When Hg2ZnS3 (Cmc21) (temperature: 300) is calculated with Boltzmann equation in the hybrid HSE06, the average lattice thermal conductivity at 300 K from the Boltzmann transport equation (HSE06) is 1.43 W/mK, the phonon ⟨Γ/ω⟩ at 300 K (HSE06, BTE) is 3.33 % and the off-diagonal fraction κ_OD/κ_L at 300 K from phonon Boltzmann transport at the HSE06 level is 7.62 %.